Simulation summary

MS-PBEl run on pyrite-type SiO2 (Pa-3) finished: cell volume (12 atoms) = 89.27 Å³